{"compound": "trigonal ThSiI", "space_group": "P-3m1", "method": "r²SCAN+rVV10", "unit-cell volume (Z = 2) [Å³]": 177.1, "volume per atom [Å³]": 29.51}